{"compound": "InGaO3", "space_group": "R3c, No. 161", "method": "SevenNet-0 (machine-learned potential)", "conventional cell volume (hexagonal axes, Z = 6) [Å³]": 345.5}
{"compound": "AlAg2NaF6", "space_group": "Fm-3m, No. 225", "method": "PBEsol", "unit-cell volume (40 atoms) [Å³]": 498.4}
{"compound": "W2SrBaO8", "space_group": "I-4m2, No. 119", "method": "PBEsol", "unit cell volume (24 atoms) [Å³]": 430.0}
{"compound": "BiIn3Cu2", "space_group": "Fmm2, No. 42", "method": "PET-OMat-S (machine-learned potential)", "volume of the conventional unit cell (24 atoms) [Å³]": 517.6}
{"compound": "GaAlAg2S3Te", "space_group": "P1, No. 1", "method": "r²SCAN0", "conventional cell volume [Å³]": 186.8, "number of formula units Z": 1}
{"compound": "ordered Cd0.5Zn0.5As2", "space_group": "F222, No. 22", "method": "r²SCAN+rVV10", "unit cell volume (24 atoms) [Å³]": 550.1}
{"compound": "TiMn2Ba4SiO12", "space_group": "R-3m, No. 166", "method": "r2SCAN", "conventional cell volume (hexagonal axes, Z = 3) [Å³]": 759.0}
{"compound": "Ti4BaO9", "space_group": "Pmmn, No. 59", "method": "r2SCAN", "unit cell volume [Å³]": 348.9, "number of formula units Z": 2}